DFT results

With r2SCAN+DMFT at 600 K with a fixed double counting, paramagnetic, we obtain for ZrTiMn4 (space group P63mc) (double counting: fixed, bands: r2scan, kelvin: 600) a band gap of the paramagnetic state from DMFT of 0.0 eV, a largest long-time local moment (z component, paramagnetic DMFT) of 1.02 Bohr magnetons and a largest instantaneous local magnetic moment along one axis from DMFT of 2.34 Bohr magnetons. Calculations on Ni5Co2Hf2 (space group C2/m) with r2SCAN+DMFT at 600 K with a fixed double counting, paramagnetic yield a band gap of the paramagnetic state from DMFT of 0.0 eV, a mass enhancement m*/m from DFT+DMFT of 1.50, a linear specific-heat coefficient γ (DMFT, per f.u.) of 31.0 mJ/(mol K²), a largest instantaneous local magnetic moment along one axis from DMFT of 1.44 Bohr magnetons and a largest long-time local moment (z component, paramagnetic DMFT) of 0.38 Bohr magnetons. With PBEsol+DMFT at 600 K with a fixed double counting, paramagnetic, we obtain for Al3CoY3 (space group C2/m) a band gap of the paramagnetic state from DMFT of 0.0 eV, a mass enhancement m*/m from DFT+DMFT of 1.08, a linear specific-heat coefficient γ (DMFT, per f.u.) of 14.8 mJ/(mol K²), a DMFT instantaneous local magnetic moment of 1.425 Bohr magnetons and a local magnetic moment at long times in dynamical mean-field theory of 0.17 Bohr magnetons. Calculations on Fe9Si (space group I41/a) (double counting: fixed, bands: pbesol, kelvin: 600) with PBEsol+DMFT at 600 K with a fixed double counting, paramagnetic yield a band gap of the paramagnetic state from DMFT of 0.0 eV, a largest long-time local moment (z component, paramagnetic DMFT) of 2.07 Bohr magnetons and a largest instantaneous local magnetic moment along one axis from DMFT of 2.47 Bohr magnetons. With r2SCAN+DMFT at 600 K with a fixed double counting, paramagnetic, we obtain for CoV (space group Pm-3m) (double counting: fixed, kelvin: 600) a band gap of the paramagnetic state from DMFT of 0.0 eV. With r2SCAN+DMFT at 600 K, paramagnetic, we obtain for Na2Ca2RuNb3O12 (space group P21/m) (double counting: following, bands: r2scan, kelvin: 600) a band gap of the paramagnetic state from DMFT of 0.0 eV, a largest long-time local moment (z component, paramagnetic DMFT) of 0.44 Bohr magnetons and a largest instantaneous local magnetic moment along one axis from DMFT of 1.36 Bohr magnetons. Calculations on V6Ta2Sr4Ba3KO24 (space group R-3m) (double counting: following, bands: r2scan, kelvin: 600) with r2SCAN+DMFT at 600 K, paramagnetic yield a band gap of the paramagnetic state from DMFT of 0.0 eV, a largest long-time local moment (z component, paramagnetic DMFT) of 0.72 Bohr magnetons and a largest instantaneous local magnetic moment along one axis from DMFT of 1.62 Bohr magnetons. With PBEsol+DMFT at 600 K with a fixed double counting, paramagnetic, we obtain for Cu2Co2MgCa (space group Imm2) (double counting: fixed, bands: pbesol, kelvin: 600) a band gap of the paramagnetic state from DMFT of 0.0 eV, a mass enhancement m*/m from DFT+DMFT of 2.13, a linear specific-heat coefficient γ (DMFT, per f.u.) of 54.9 mJ/(mol K²), a largest long-time local moment (z component, paramagnetic DMFT) of 0.77 Bohr magnetons and a largest instantaneous local magnetic moment along one axis from DMFT of 1.50 Bohr magnetons.